{"compound": "BeGeAs₂", "space_group": "I4̄2d, #122", "system": "electrons", "method": "r2SCAN+SOC", "remark": "The undoped crystal's own electrons and holes change the coefficient by 10 μV/K or more up to 10¹⁸ per cm³ at 900 K, and the second set's often at heavier doping and lower temperature too. Those values hang on the gap, and on giving electrons and holes the same relaxation time. r2SCAN usually makes a gap too narrow. HSE06 gives these bands a gap of 1.19 eV", "thermopower at room temperature for a doping level of 1e+18 cm⁻³ [uV/K]": -417, "thermopower at room temperature for a doping level of 1e+19 cm⁻³ [uV/K]": -227, "thermopower at room temperature for a doping level of 1e+20 cm⁻³ [uV/K]": -85, "thermopower at room temperature for a doping level of 1e+21 cm⁻³ [uV/K]": -45}
{"compound": "Ca₂MgWN₄", "space_group": "Pmn2₁, #31", "system": "electrons", "method": "r2SCAN+SOC", "thermopower at room temperature for a doping level of 1e+18 cm⁻³ [uV/K]": -592, "thermopower at room temperature for a doping level of 1e+19 cm⁻³ [uV/K]": -395, "thermopower at room temperature for a doping level of 1e+20 cm⁻³ [uV/K]": -211, "thermopower at room temperature for a doping level of 1e+21 cm⁻³ [uV/K]": -72}
{"compound": "CuSbF6", "space_group": "Fm-3m", "system": "electrons", "method": "HSE06+SOC", "thermopower at room temperature for a doping level of 1e+18 cm⁻³ [uV/K]": -417, "thermopower at room temperature for a doping level of 1e+19 cm⁻³ [uV/K]": -226, "thermopower at room temperature for a doping level of 1e+20 cm⁻³ [uV/K]": -74}
{"compound": "HfNiSi", "space_group": "Pnma, #62", "system": "holes", "method": "r2SCAN+SOC", "remark": "The undoped crystal's own electrons and holes change the coefficient by 10 μV/K or more up to 10²⁰ per cm³ at 300 K, up to 10²¹ at 600 K and up to 10²¹ at 900 K, and the second set's often at heavier doping and lower temperature too. Those values, of which some even have their sign reversed, hang on the overlap, and on giving electrons and holes the same relaxation time. HSE06 gives these bands no gap", "thermopower at room temperature for a doping level of 1e+18 cm⁻³ [uV/K]": -44, "thermopower at room temperature for a doping level of 1e+19 cm⁻³ [uV/K]": -43, "thermopower at room temperature for a doping level of 1e+20 cm⁻³ [uV/K]": -31, "thermopower at room temperature for a doping level of 1e+21 cm⁻³ [uV/K]": 36}